Calculated properties

According to r2SCAN, NbMoAl6 (P4/mmm) has a volumetric mass density of 4.74 g/cm^3, an energy relative to competing phases of 20 meV/atom, a cohesive energy (E_coh) of 4.60 eV atom⁻¹ and a DOS(EF) of 0.11 per eV per atom.